Simulation summary

Task: estimate the DFT (r2SCAN) result for Al4Si4C7 in R-3m, rhombohedral.
Answer: total magnetic moment 0.00 μB per formula unit

Task: estimate the hybrid DFT (HSE06) result for Cr3Al4 in I4/mmm (remark: other calculations of this phase find no net moment).
Answer: magnetic moment 1.95 μB per formula unit

Task: estimate the r²SCAN+rVV10 result for Sc2Ge2Te5 in P-3m1, trigonal.
Answer: total spin moment per formula unit 0.00 μB

Task: estimate the DFT (r2SCAN) result for NaH in Fm-3m.
Answer: net magnetic moment 0.00 μB per formula unit

Q: What does DFT (r2SCAN) give for Sc2B in Cmcm, orthorhombic?
A: The magnetic moment is 0.00 μB/formula unit.

Task: estimate the HSE06+D3 result for BiSbSe3 in Pnma, orthorhombic.
Answer: magnetic moment 0.00 μB/formula unit

Q: What does r²SCANh give for Cs2KMnF6 in Fm-3m, cubic?
A: The net magnetic moment is 4.0 μB/formula unit.

Task: estimate the DFT-PBEsol result for EuCu2Sn2 in C2/m (remark: other calculations of this phase find no net moment).
Answer: magnetic moment per formula unit 6.82 μB

Task: estimate the DFT-PBE result for Fe2H in Pnnm, orthorhombic.
Answer: total magnetic moment per formula unit 0.00 μB

Q: What does DFT (r2SCAN) give for silver(II) oxide in Pm-3n, cubic?
A: The net moment is 0.00 μB per formula unit.

Task: estimate the DFT (r2SCAN) result for HfNi2 in I4/mmm, tetragonal.
Answer: total spin moment 0.00 μB/formula unit

Task: estimate the DFT (r2SCAN) result for Ni4Pd2Pt3 in C2/m, monoclinic.
Answer: net moment 5.25 μB/formula unit